First-principles data

formula & symmetry & functional & remark & result \\
\hline
LaYNiMnO$_{6}$ & R3, #146 & r²SCAN & - & cell volume (hexagonal axes, Z = 3) 336.6 Å³; volume per atom 11.22 Å³ \\
TiNb5N6 & P-6m2 & PET-MAD-S 1.6 (machine-learned potential) & - & cell volume 126.1 Å³; number of formula units Z 1 \\
Ge3SiO8 & P21/c & r²SCAN & - & cell volume 214.8 Å³; number of formula units Z 2 \\
IrPtAg2Al4 & P4mm & MS-PBEl & - & cell volume (8 atoms) 120.5 Å³; volume per atom 15.07 Å³ \\
Cd4SeS2Te & Pm & PET-OMat-S (machine-learned potential) & - & cell volume 236.1 Å³; number of formula units Z 1 \\
LiClO4 & Pnma & r²SCAN & - & cell volume (24 atoms) 283.0 Å³; volume per atom 11.79 Å³ \\
B$_{12}$GeC$_{2}$ & Cm, #8 & MACE-MPA-0 (machine-learned potential) & - & cell volume (Z = 2) 239.3 Å³ \\
potassium tetrafluoroaluminate & P4/mbm, #127 & PET-MAD-S 1.6 (machine-learned potential) & - & cell volume 155.7 Å³; number of atoms in the cell 12 \\
KYbIn$_{5}$ & P4/mmm, #123 & r²SCAN & - & cell volume (Z = 1) 221.1 Å³; volume per atom 31.59 Å³ \\
cubic perovskite BaCrO$_{3}$ & Pm$\bar{3}$m, #221 & GGA-PBEsol & not the ground state & cell volume (5 atoms) 58.74 Å³; volume per atom 11.75 Å³ \\
SrAg$_{2}$Ga$_{2}$ & P4/nmm, #129 & r²SCAN & - & cell volume 218.4 Å³; number of formula units Z 2; volume per atom 21.84 Å³ \\
Sc$_{3}$Mg$_{3}$In$_{2}$ & Pm, #6 & r²SCAN+rVV10 & - & cell volume (Z = 1) 176.3 Å³ \\
zinc metastannate & R3c, #161 & LDA & - & cell volume (hexagonal axes) 332.5 Å³; number of atoms in the cell 30 \\
monoclinic arsenic telluride & - & r²SCANh & - & cell volume 617.4 Å³; number of formula units Z 4; volume per atom 30.87 Å³ \\
Zn$_{2}$In$_{3}$Ga$_{4}$ & P$\bar{1}$, #2 & r²SCAN & - & cell volume (Z = 1) 193.0 Å³ \\
In4AlN2Sb3 & R3m & r²SCAN & - & cell volume (hexagonal axes, 30 atoms) 757.1 Å³ \\
Fe$_{5}$Si$_{3}$ & Cmmm, #65 & r²SCAN & - & cell volume 166.9 Å³; number of formula units Z 2; volume per atom 10.43 Å³ \\
Cs$_{4}$CoTe$_{2}$I$_{2}$ & Immm, #71 & r²SCAN+rVV10 & - & cell volume 1611 Å³; number of atoms in the cell 36 \\
cesium hexafluoroantimonate & R$\bar{3}$m, #166 & r²SCAN & - & cell volume (hexagonal axes) 453.1 Å³; number of formula units Z 3 \\
SbAsSe4 & P-3m1 & r²SCAN+rVV10 & - & cell volume (Z = 1) 148.2 Å³ \\
PdIr & P-3m1 & GGA-PBEsol & - & cell volume (Z = 4) 114.9 Å³ \\
La3CO2 & P-3m1 & r²SCAN & - & cell volume 112.0 Å³; number of atoms in the cell 6; volume per atom 18.67 Å³ \\
BaP$_{2}$S$_{6}$ & C2/c, #15 & r²SCAN+rVV10 & - & cell volume (Z = 4) 928.4 Å³ \\
CaMgAgAuZn & C222$_{1}$, #20 & MACE-MPA-0 (machine-learned potential) & - & cell volume 434.8 Å³; number of formula units Z 4 \\
Ga$_{4}$P$_{2}$SbAs & Cm, #8 & PET-OMAD-S (machine-learned potential) & - & cell volume 362.5 Å³; number of formula units Z 2; volume per atom 22.66 Å³ \\
V$_{3}$CuAg & Cmcm, #63 & HSE & - & cell volume 275.1 Å³; number of atoms in the cell 20 \\
TiVSi$_{4}$ & F222, #22 & PET-OMat-S (machine-learned potential) & - & cell volume 323.3 Å³; number of formula units Z 4 \\
InTe$_{5}$ & Cm, #8 & r²SCAN+rVV10 & - & cell volume (Z = 2) 375.4 Å³ \\
ZrIr2Pt & Cmmm & GGA-PBEsol & - & cell volume (8 atoms) 123.2 Å³ \\
K$_{3}$BrI$_{2}$ & Imm2, #44 & GGA-PBEsol & - & cell volume (Z = 2) 676.5 Å³; volume per atom 56.37 Å³ \\
Rb3KI4 & Cmmm & r²SCAN+D3(BJ)-ATM & - & cell volume 766.6 Å³; number of atoms in the cell 16 \\
B2 LaMg & Pm-3m & r²SCAN & - & cell volume 62.69 Å³; number of formula units Z 1 \\